crystal & symmetry & system & method & remark & result & measured \\
\hline
SnIrS3 & P21/m & - & r2SCAN+rVV10 & - & Fermi-level density of states 0.29 per eV per atom & - \\
Sc6Cu2Au & No. 71 & - & r²SCAN & - & saturation magnetisation μ_0M_s 0.038 T; electron spin polarisation at ε_F 1 % & - \\
Sr3SiO & Pnma & - & DD-RSH-CAM with spin-orbit coupling & - & offset of the lowest direct gap above the band gap calculated with DD-RSH-CAM 0.00 eV & - \\
LaYPdAu & Amm2 & - & r²SCAN & - & La 5d partial density of states at the Fermi level per eV per La atom 0.90; La 4f partial density of states at the Fermi level per eV per La atom 0.10; Y 4d partial density of states at the Fermi level per eV per Y atom 0.76; Pd 4d partial density of states at the Fermi level per eV per Pd atom 0.095; Au 5d partial density of states at the Fermi level per eV per Au atom 0.054 & - \\
Ta–Ti–Nb–O glass (15 at.% Ta, 10.5 at.% Ti, 4.5 at.% Nb and 69.9 at.% O) & - & - & r2SCAN+rVV10 & a learned potential made the glass & mass per unit volume 5.976 g/cc; elastic modulus (E) 96.5 GPa; avg. CN of cations 5.65; average distance between bonded atoms 1.953 Å; energy of formation from the elements -3.07 eV per atom & - \\
Ca4(CN2)N2 & No. 62 & native calcium interstitial, optimal growth conditions for forming the defect & r2SCAN with HSE06 band edges & further charges may be stable & formation energy in the +1 charge state with the Fermi level at the valence band maximum 1.77 eV; formation energy in the 0 charge state with the Fermi level at the valence band maximum 3.26 eV & - \\
ScAl6BAs8 & P3m1 & - & PBEsol & - & atomic volume 22.3 Å^3/atom & - \\
MgTiZn2 & No. 123 & - & r²SCAN & - & shear modulus μ 51.6 GPa; elastic modulus (E) 130 GPa; Poisson's ratio 0.26; crystal density 5.28 g/cc; incompressibility K 88.2 GPa; universal elastic anisotropy (A_U) 3.4 & - \\
Zr3IrCu2Al3 & No. 189 & - & r²SCAN & - & spectral width of the indefinite-permittivity range 0.00 eV; mean imaginary part of the interband dielectric function from 800 to 2500 nm 30 & - \\
Sr6RhAu2 & P21/c & - & r²SCAN & - & Fermi-level density of states 0.54 per eV per atom & - \\
CuSeO3 & P-1 & - & r²SCAN & - & formation energy from the elements -0.79 eV per atom & CuSeO3 (phase not stated): formation enthalpy = -386.9 kJ/mol (single crystal, 298.15 K, solution calorimetry) \\
Li2CrO2F & P-3m1 & - & HSE06 & - & calculated smallest direct gap 5.17 eV & - \\
Cd2ZnS3 & P63mc & - & evGW0@r2SCAN & - & calculated band gap 2.55 eV & - \\
pectolite (NaCa2Si3O8(OH)) & - & hydrogen vacancy defect & DD-RSH-CAM & - & (+/0) defect level above the top of the valence band 2.26 eV; (+/0) defect level below the bottom of the conduction band 7.01 eV; (0/-) defect level above the top of the valence band 3.25 eV; (0/-) defect level below the bottom of the conduction band 6.02 eV & - \\
ScCo3B2 & P6/mmm & - & r²SCAN & - & bare conduction-electron plasma energy E_p 3.04 eV; energy of the lowest plasmon mode 16.05 eV; plasmonic quality factor −ε_1/ε_2 at 633 nm 0.11; solar absorptance of an opaque sample 44 %; VLT (10 nm film) 27 %; mean imaginary part of the interband dielectric function from 800 to 2500 nm 36 & - \\
MgMnTe2 & No. 115 & - & r2SCAN+rVV10 and PBEsol+U & - & high-frequency relative permittivity 6.14; ionic dielectric constant 2.15; RI 2.48; birefringence Δn 0.019; below-bandgap Fresnel reflectance 0.181; electronic polarisability 19.4 Å³ per formula unit & - \\
Y6SbAs3Se2 & No. 5 & - & revTPSS & doubtful: it includes the strain energy of another functional's geometry & ΔH_mix relative to Y3Sb2Se (Immm) and Y3As2Se (Immm) 10.12 meV per atom & - \\
DyCuNiGe2 & I-4m2 & - & PBEsol & - & electron spin polarization in an energy window around E_F -76.36 %; largest on-site spin moment 4.644 Bohr magnetons & - \\
Ta2Nb2Rh & I4/mmm & - & r²SCAN & - & nearest-neighbour Ta–Rh distance 2.78 Å; first-neighbor distance r(Nb–Nb) 2.81 Å & - \\
Ti3Co20B6 & No. 225 & - & r²SCAN & - & shear modulus μ 121 GPa; elastic modulus (E) 310 GPa; Poisson's ratio 0.28; crystal density 8.05 g/cc; incompressibility K 238 GPa; universal elastic anisotropy (A_U) 0.00 & - \\
brookite TiO2 & No. 61 & +5.4% shear deformation between [001] and [100] & HSE06 & - & calculated band gap 3.80 eV & unstrained TiO2 (brookite, Pbca): band gap = 3.2 eV (approximate) \\
ZnSnF4 & No. 15 & - & r²SCAN & - & effective hole mass along a direction tilted 7° from the normal to the b–c plane 1.8 m0; m_h* along b 2.2 m0; hole mass 7° off the c-axis 12 m0 & - \\
LiSrTeI & No. 166 & - & r2SCAN+rVV10 & - & atomic volume 34.7 Å^3/atom & - \\
LaYBi & No. 129 & - & PET-MAD-S 1.6 (machine-learned potential) & - & lowest optical phonon frequency at Γ (imaginary shown as negative) 52.92 1/cm & - \\